When ErCuSi (P63/mmc, no. 194) is calculated with DFT (r2SCAN), the spectral width of the indefinite-permittivity range is 0.18 eV and the average imaginary part of the interband relative permittivity (800–2500 nm) is 31.

We ran DFT (r2SCAN) on Mg3TcH7 (P63/mmc, no. 194) and found that its density of states effective mass for electrons is 3.6 m_e, its 300 K effective density of conduction-band states N_C is 1.7e+20 cm⁻³, its ΔE to next CB is 0.25 eV, its m_h is 4.4 m_e, its m*_DOS,h is 12 m_e and its hole effective density of states (Nv) at 300 K is 1.1e+21 cm⁻³.